At the r2SCAN level, Ca3MoO6 in R-3 shows a stiffness matrix element C15 of 8.8 GPa.

According to r2SCAN, the S_{O}-Al_{Hf} associate in monoclinic hafnium(IV) oxide (remark: a level of Al_Hf–S_O may be missing) has a metastable (4+/3+) thermodynamic transition level above the valence band edge of -0.42 eV, a metastable (3+/2+) thermodynamic transition level above the valence band edge of 2.51 eV, a metastable (2+/+) thermodynamic transition level above the valence band edge of 0.94 eV, a metastable (+/0) thermodynamic transition level above the valence band edge of 1.77 eV and a metastable (0/−) thermodynamic transition level above the valence band edge of 1.13 eV.

According to HSE06+SOC, electrons in the conduction band of CdH10C8O12 in P-1 has a Seebeck coefficient at 900 K and a carrier concentration of 1e+18 cm⁻³ of -743 uV/K, a Seebeck coefficient at 900 K and a carrier concentration of 1e+19 cm⁻³ of -544 uV/K, a Seebeck coefficient at 900 K and a carrier concentration of 1e+20 cm⁻³ of -345 uV/K and a Seebeck coefficient at 900 K and a carrier concentration of 1e+21 cm⁻³ of -136 uV/K.

According to r2SCAN+rVV10 with HSE06 band edges, Sb_{Te} in monoclinic gallium monotelluride in C2/m (Wyckoff position 4i (0.34, 0, 0.32), at the chemical potential limit that most favours the defect) has a defect formation enthalpy with the Fermi energy at midgap of 0.18 eV.

According to HSE06, Cs3AuS2 in R-3c has a calculated minimum direct band gap of 3.20 eV, a calculated band gap including spin-orbit coupling of 3.14 eV and a calculated E_g^dir (with SOC) of 3.14 eV.

According to r2SCAN+rVV10, C40H20F10O6 in P-1 has an E_hull of 379 meV/atom, a cohesive energy (E_coh) of 5.33 eV atom⁻¹ and a mass density of 1.70 g/cm³.

According to r2SCAN, Ti3ScN3 in Cm has a mass density of 4.80 g/cm³ and a density of states at the Fermi level of 0.405 per eV per atom.

According to PET-OMat-S (machine-learned potential), FeSc2CaO6 in R-3 has a lowest optical phonon frequency at Γ (imaginary shown as negative) of 139.3 cm⁻¹.

At the r2SCAN+rVV10 with HSE06 band edges level, Br on S's site in RhSF in P3m1 shows a zero-phonon line (ZPL) for hole capture at q = 0 of 1.33 eV, a Franck–Condon shift for hole capture at charge 0 of 0.44 eV, an avg. phonon energy (h⁺ capture at q = 0) of 25 meV, a HR factor S, lower limit (h⁺ capture, charge state 0) of 17.6, a classical barrier for nonradiative hole capture in charge state 0 of 0.45 eV and an emission peak energy for radiative hole capture in charge state 0 of 0.89 eV.

At the r2SCAN level, Zn substituting for Al in Rh5Al in Cmmm (1 in 6) shows an energy of substitution of 1.4 eV.

According to r2SCAN+U+rVV10, MnLi2I5 in Cm has an electric field gradient V_zz at Li of -0.031 ×10²¹ V/m², an EFG asymmetry parameter η at the Li site of 0.57, a Li quadrupolar coupling magnitude of 0.030 MHz, a maximum lithium nuclear quadrupole resonance (NQR) frequency of 0.016 MHz, an electric field gradient V_zz at Mn of 1.25 ×10²¹ V/m² and an EFG asymmetry parameter η at the Mn site of 0.12.

According to PBEsol, MnTiBa2Se6 in P-3m1 (+2.25% equibiaxial strain in (0001), other strain components zero) (remark: not the ground state) has a lowest optical phonon frequency at Γ (imaginary shown as negative) of -41.79 cm⁻¹.

According to r2SCAN, RbIn3Cr2O14H6 in R-3m has an incompressibility of 38 GPa.

According to r2SCAN+SOC, electrons in the conduction band of δ-magnesium tetrahydridoborate has a Seebeck coefficient at 600 K and a carrier concentration of 1e+18 cm⁻³ of -521 uV/K, a Seebeck coefficient at 600 K and a carrier concentration of 1e+19 cm⁻³ of -325 uV/K and a Seebeck coefficient at 600 K and a carrier concentration of 1e+20 cm⁻³ of -146 uV/K.

At the LDA (VWN) level, Zr3La in P-6m2 shows a density of states within about 0.2 eV of the Fermi energy of 1.188 states/eV per atom and a Fermi-surface average of v_F of 2.619 10⁵ m/s.

According to mTASK, ordered CdS0.2Te0.8 in R3m (+1.6% strain applied along the [1-100] axis) has a calculated VBM–CBM gap of 1.7 eV.

According to r2SCAN, CuZrSiAs in P4/nmm has a superconducting T_c for a Coulomb pseudopotential of 0.10 of 0.00 K and a superconducting T_c for a Coulomb pseudopotential of 0.16 of 0.00 K.

According to r2SCAN+SOC, hole transport in indium titanate in Cmcm has a Seebeck coefficient at 300 K and a carrier concentration of 1e+18 cm⁻³ of 664 uV/K, a Seebeck coefficient at 300 K and a carrier concentration of 1e+19 cm⁻³ of 466 uV/K, a Seebeck coefficient at 300 K and a carrier concentration of 1e+20 cm⁻³ of 271 uV/K and a Seebeck coefficient at 300 K and a carrier concentration of 1e+21 cm⁻³ of 106 uV/K.

According to r2SCAN, ZnSO4 in I-4 has a zinc 3d occupation number per atom of 9.9, an occupied Zn 3d band center relative to the valence band maximum of -3.80 eV, a sulfur 3p occupation number per atom of 1.2, an occupied S 3p band center relative to the valence band maximum of -6.18 eV, an oxygen 2p occupation number per atom of 5.0 and an occupied O 2p band center relative to the valence band maximum of -2.93 eV.

According to G0W0 with spin-orbit coupling, In3AgAs2Se2 in Fmm2 has a calculated VBM–CBM gap of 0.3 eV.

At the PBE0 level, tolbachite (copper dichloride) in C2/m shows a formation energy from the elements of -0.7 eV atom⁻¹. When CuCl2 (C2/m) is measured, the formation enthalpy is -220.1 kJ/mol (298 K).

According to r2SCAN+SOC, hole transport in mercury thioindate thiospinel (remark: The undoped crystal's own electrons and holes change the coefficient by 10 μV/K or more up to 10¹⁹ per cm³ at 900 K, and the second set's often at heavier doping and lower temperature too. Those values hang on the gap, and on giving electrons and holes the same relaxation time. r2SCAN usually makes a gap too narrow. HSE06 gives these bands a gap of 1.42 eV) has a Seebeck coefficient at 900 K and a carrier concentration of 1e+18 cm⁻³ of 114 uV/K, a Seebeck coefficient at 900 K and a carrier concentration of 1e+19 cm⁻³ of 600 uV/K, a Seebeck coefficient at 900 K and a carrier concentration of 1e+20 cm⁻³ of 417 uV/K and a Seebeck coefficient at 900 K and a carrier concentration of 1e+21 cm⁻³ of 220 uV/K.

At the PBEsol level, CrGeS2 in R-3m (remark: not the ground state) shows a net magnetization of 0.7 μB per atom.

According to HSE06+BSE, CHN in I4mm (at p = 4 GPa) has an electron–hole binding energy of the lowest direct excitonic state of 2.705 eV, an E_X (lowest bright state) of 6.238 eV and a refractive index at 589 nm including excitonic effects of 1.737.

According to r2SCAN, RhSrO6I in P312 has a static relative permittivity of 9.

According to r2SCAN, MoPt in Pmma (-1.6% biaxial strain in the (010) plane) has a density of states within about 0.2 eV of the Fermi energy of 0.692 states/eV per atom, a Fermi-surface average of v_F of 3.813 10⁵ m/s, an elastic strain energy of 15.78 meV/atom and an average in-plane stress (tensile positive) of -10.26 GPa.

According to r2SCAN+rVV10, RuLa2 in C2/m has a lanthanum 5d occupation number per atom of 2.2, a DOS-weighted average of E − E_F over occupied La 5d states of -1.70 eV, a lanthanum 4f occupation number per atom of 0.2, a DOS-weighted average of E − E_F over occupied La 4f states of -1.69 eV, a ruthenium 4d occupation number per atom of 7.3 and a DOS-weighted average of E − E_F over occupied Ru 4d states of -2.11 eV.

At the r2SCAN level, AlNi2Ta2 in P4/mbm shows a density of states within about 0.2 eV of the Fermi energy of 0.539 states/eV per atom.

At the r2SCAN+SOC level, Mn2NbTi in P4/mmm shows a net magnetization of 0.1 μB per atom.

At the PBEsol+D3(BJ) level, HgZn2Te3 in I2_12_12_1 (remark: doubtful: it includes the strain energy of another functional's geometry) shows a formation energy referenced to the P6422 phases of ZnTe and HgTe of 10.47 meV/atom.

According to r2SCAN, Ca2H3Br in P-3m1 (remark: without LO-TO splitting) has a top zone-centre optical mode of 1085 cm⁻¹.

At the HSE06 level, Zr_{i} in cubic trizirconium tetranitride shows a (4+/2+) thermodynamic transition level above the valence band edge of 0.95 eV, a (4+/2+) thermodynamic transition level below the conduction band edge of 0.61 eV, a (2+/+) thermodynamic transition level above the valence band edge of 1.55 eV, a (2+/+) thermodynamic transition level below the conduction band edge of 0.01 eV, a (+/0) thermodynamic transition level above the valence band edge of 1.56 eV and a (+/0) thermodynamic transition level below the conduction band edge of 0.00 eV.